Crystal  Symmetry  System  Functional  Remark  Substitution energy E_sub [eV]
SbAsTe3  #62  chlorine substitutional on tellurium (next to 1 As and 2 Sb), 1/24 substitution  MS1  doubtful: it includes the strain energy of another functional's geometry  -0.3
cubic Na3PSe4  -  sulfur substitutional on selenium, 1/16 substitution  LDA  doubtful: it includes the strain energy of another functional's geometry  -0.5
InPdSr  #62  cadmium substitutional on palladium, 1/8 substitution  r2SCAN  -  0.9
LaCO  C2/m  As substituting for C, 1 in 8  SevenNet-l3i5 (machine-learned potential)  -  1.7
Al7Cu2Hf3  #12  manganese substitutional on copper, 1/6 substitution  BEEF-vdW  doubtful: it includes the strain energy of another functional's geometry  -0.2
L12 Pt3Mn  #221  bismuth substitutional on manganese, 1/8 substitution  HSE06  doubtful: it includes the strain energy of another functional's geometry  1.6
TiHfSe2Te2  #156  bismuth substitutional on tellurium (site 2 of 4), 1/12 substitution  LDA  doubtful: it includes the strain energy of another functional's geometry  1.2
MoTiW2S8  #25  arsenic substitutional on sulfur (next to 2 Mo and 1 W), 1/32 substitution  HSE06+D3(BJ)  doubtful: it includes the strain energy of another functional's geometry  2.3